Simulation summary

ordered CdSn$_{0.5}$Si$_{0.5}$As$_{2}$ (No. 82), vacant Sn site by r2SCAN+rVV10 with HSE06 band edges (remark: further charges may be stable) → zero phonon line (electron capture at charge +2) 0.55 eV, relaxation energy (electron capture at charge +2) 0.40 eV, mean phonon energy (electron capture at charge +2) 17 meV, lower bound on the Huang Rhys factor (electron capture at charge +2) 22.8, classical barrier to nonradiative capture (electron capture at charge +2) 0.01 eV
SnBi$_{12}$O$_{20}$ (No. 197), vacant O site, 8c position, (x, y, z) = (0.19, 0.19, 0.19) by r2SCAN with HSE06 band edges (remark: further charges may be stable) → zero phonon line (hole capture at charge 0) 2.23 eV, relaxation energy (hole capture at charge 0) 0.96 eV, mean phonon energy (hole capture at charge 0) 27 meV, lower bound on the Huang Rhys factor (hole capture at charge 0) 36.2, classical barrier to nonradiative capture (hole capture at charge 0) 0.41 eV, emission peak if radiative (hole capture at charge 0) 1.26 eV
CsKZrS3 (C2/c), Al on Zr's site by r2SCAN+rVV10 with HSE06 band edges → zero phonon line (electron capture at charge 0) 1.91 eV, relaxation energy (electron capture at charge 0) 1.08 eV, mean phonon energy (electron capture at charge 0) 30 meV, lower bound on the Huang Rhys factor (electron capture at charge 0) 35.8, classical barrier to nonradiative capture (electron capture at charge 0) 0.16 eV, emission peak if radiative (electron capture at charge 0) 0.84 eV
defect chalcopyrite Al$_{2}$HgSe$_{4}$, Mn-for-Al substitution, 2c position, (x, y, z) = (0, 0.5, 0.25) by r2SCAN with HSE06 band edges (remark: further charges may be stable) → zero phonon line (electron capture at charge 0) 1.47 eV, relaxation energy (electron capture at charge 0) 0.28 eV, mean phonon energy (electron capture at charge 0) 28 meV, emission peak if radiative (electron capture at charge 0) 1.18 eV
Li4UO5 (I4/m), Zn on Li's site by r2SCAN with HSE06 band edges (remark: further charges may be stable) → zero phonon line (hole capture at charge 0) 2.82 eV, relaxation energy (hole capture at charge 0) 0.56 eV, mean phonon energy (hole capture at charge 0) 86 meV, lower bound on the Huang Rhys factor (hole capture at charge 0) 6.5, classical barrier to nonradiative capture (hole capture at charge 0) 2.30 eV, emission peak if radiative (hole capture at charge 0) 2.27 eV
TmRbP$_{4}$O$_{12}$ (No. 14), Tm-on-Rb antisite by r2SCAN with HSE06 band edges (remark: further charges may be stable) → zero phonon line (hole capture at charge +1) 4.84 eV, relaxation energy (hole capture at charge +1) 1.20 eV, mean phonon energy (hole capture at charge +1) 70 meV, classical barrier to nonradiative capture (hole capture at charge +1) 2.76 eV, emission peak if radiative (hole capture at charge +1) 3.64 eV, emission width at 300 K (hole capture at charge +1) 0.73 eV
RuPSe (No. 14), Cl-for-Se substitution by r2SCAN with HSE06 band edges → zero phonon line (hole capture at charge 0) 0.45 eV, relaxation energy (hole capture at charge 0) 0.17 eV, mean phonon energy (hole capture at charge 0) 30 meV, lower bound on the Huang Rhys factor (hole capture at charge 0) 5.7, classical barrier to nonradiative capture (hole capture at charge 0) 0.12 eV, emission peak if radiative (hole capture at charge 0) 0.28 eV
Ca2(Se2O5)(SeO3) (P-1), interstitial Li by r2SCAN with HSE06 band edges (remark: further charges may be stable) → zero phonon line (hole capture at charge 0) 2.80 eV, relaxation energy (hole capture at charge 0) 1.77 eV, mean phonon energy (hole capture at charge 0) 40 meV, lower bound on the Huang Rhys factor (hole capture at charge 0) 44.4, classical barrier to nonradiative capture (hole capture at charge 0) 0.15 eV, emission peak if radiative (hole capture at charge 0) 1.03 eV
orthorhombic bismuth triselenide, vanadium-for-Bi substitution, 4c position, (x, y, z) = (0.34, 0.25, 0.96) by r2SCAN+rVV10 with HSE06 band edges → zero phonon line (electron capture at charge +1) 0.93 eV, relaxation energy (electron capture at charge +1) 0.41 eV, mean phonon energy (electron capture at charge +1) 21 meV, lower bound on the Huang Rhys factor (electron capture at charge +1) 19.4, classical barrier to nonradiative capture (electron capture at charge +1) 0.16 eV, emission peak if radiative (electron capture at charge +1) 0.52 eV
post-aragonite barium carbonate, vacant Ba site by r2SCAN with HSE06 band edges → zero phonon line (electron capture at charge -1) 4.77 eV, relaxation energy (electron capture at charge -1) 1.30 eV, mean phonon energy (electron capture at charge -1) 85 meV, classical barrier to nonradiative capture (electron capture at charge -1) 2.33 eV, emission peak if radiative (electron capture at charge -1) 3.48 eV, emission width at 300 K (electron capture at charge -1) 0.81 eV
4H-SiC (P63mc), Pb on C's site, site 2b at 1/3 2/3 0.44 by r2SCAN with HSE06 band edges → zero phonon line (electron capture at charge +1) 1.86 eV, relaxation energy (electron capture at charge +1) 0.35 eV, mean phonon energy (electron capture at charge +1) 82 meV, lower bound on the Huang Rhys factor (electron capture at charge +1) 4.2, classical barrier to nonradiative capture (electron capture at charge +1) 1.66 eV, emission peak if radiative (electron capture at charge +1) 1.52 eV
barium metaniobate (No. 55), O self-interstitial by r2SCAN with HSE06 band edges → zero phonon line (electron capture at charge -1) 2.33 eV, relaxation energy (electron capture at charge -1) 1.39 eV, mean phonon energy (electron capture at charge -1) 59 meV, lower bound on the Huang Rhys factor (electron capture at charge -1) 23.5, emission peak if radiative (electron capture at charge -1) 0.94 eV
CrVO4-type InPO4 (Cmcm), interstitial In by r2SCAN with HSE06 band edges (remark: further charges may be stable) → zero phonon line (hole capture at charge +1) 3.05 eV, relaxation energy (hole capture at charge +1) 1.26 eV, mean phonon energy (hole capture at charge +1) 62 meV, lower bound on the Huang Rhys factor (hole capture at charge +1) 20.3, classical barrier to nonradiative capture (hole capture at charge +1) 0.64 eV, emission peak if radiative (hole capture at charge +1) 1.79 eV
HfKS$_{2}$F (No. 11), Nb-for-Hf substitution by r2SCAN with HSE06 band edges → zero phonon line (hole capture at charge 0) 1.63 eV, relaxation energy (hole capture at charge 0) 0.64 eV, mean phonon energy (hole capture at charge 0) 34 meV, lower bound on the Huang Rhys factor (hole capture at charge 0) 18.6, classical barrier to nonradiative capture (hole capture at charge 0) 0.39 eV, emission peak if radiative (hole capture at charge 0) 0.99 eV
CdC4N2H4Cl2 (C2/m), Se on Cl's site by r2SCAN+rVV10 with HSE06 band edges → zero phonon line (hole capture at charge -1) 2.45 eV, relaxation energy (hole capture at charge -1) 0.49 eV, mean phonon energy (hole capture at charge -1) 49 meV, lower bound on the Huang Rhys factor (hole capture at charge -1) 10.1, classical barrier to nonradiative capture (hole capture at charge -1) 1.94 eV, emission peak if radiative (hole capture at charge -1) 1.96 eV
Bi2TeO6 (P21/c), Te on Bi's site by r2SCAN with HSE06 band edges (remark: further charges may be stable) → zero phonon line (hole capture at charge -1) 3.22 eV, relaxation energy (hole capture at charge -1) 0.66 eV, mean phonon energy (hole capture at charge -1) 67 meV, classical barrier to nonradiative capture (hole capture at charge -1) 2.46 eV, emission peak if radiative (hole capture at charge -1) 2.56 eV, emission width at 300 K (hole capture at charge -1) 0.54 eV